Calculated properties

Q: What does DFT (r2SCAN) give for TiZr2 in Pnma, No. 62?
A: The R at λ = 450 nm is 57 %, the R at λ = 550 nm is 63 %, the R at λ = 633 nm is 63 % and the R at λ = 650 nm is 63 %.

Q: What does DFT (r2SCAN) give for BiInPd5 in P4/mmm, No. 123?
A: The R at λ = 450 nm is 59 %, the R at λ = 550 nm is 65 %, the R at λ = 633 nm is 69 % and the R at λ = 650 nm is 69 %.